formula; symmetry; system; functional; result
WSi3; Pmma, no. 51; -; PET-MAD, harmonic, on a structure that the potential relaxed and DFT didn't; "ratio of the lowest phonon gap's upper edge to its lower (1 if there is no gap) by a learned potential 1; zero-point energy by a learned potential 54.5 meV per atom; vibrational entropy at 298 K by a learned potential 83.6 J/(mol K)"
GdCuGe24Si32P5H; P1, no. 1; element: Gd; a learned potential, harmonic, on a structure that the potential relaxed and DFT didn't; "ratio of the lowest phonon gap's upper edge to its lower (1 if there is no gap) by a learned potential 1.09; zero-point energy by a learned potential 53.4 meV per atom; vibrational entropy at 298 K by a learned potential 1536 J/(mol K); mean frequency of Gd's vibrations by a learned potential 96 cm⁻¹; root-mean-square displacement of Gd along one axis at 298 K by a learned potential 0.100 Å"